DFT results

Formula  Space group  Case  Functional  Proportion of the equilibrium crystal habit covered by {0001} faces [%]
beryllium (Be)  P6$_3$/mmc, hexagonal  face: (0 0 1)  r²SCAN+rVV10  19